Computed values

| formula | symmetry | case | functional | remark | mean discharge potential against lithium with a lower cut-off of 1.5 V from the random-phase approximation (RPA) [V] |
|---|---|---|---|---|---|
| stannous chlorophosphate (Sn2(PO4)Cl) | P2_1, no. 4 | reaction: cathode_Li | the RPA on a reaction (on r2SCAN's orbitals, with some energies from r2SCAN+rVV10) | from its rivals | 2.60 |